First-principles data

r²SCAN run on ScY2N3 [#164] finished: mean longitudinal polar phonon = 71 meV
r2SCAN+rVV10 and r2SCAN run on Ba4TeSe2S [#74] finished: mean longitudinal polar phonon = 22 meV
r²SCAN run on Ba2LuBiO6 [R-3] finished: mean longitudinal polar phonon = 51 meV
r²SCAN run on half-Heusler lithium zinc arsenide finished: mean longitudinal polar phonon = 33 meV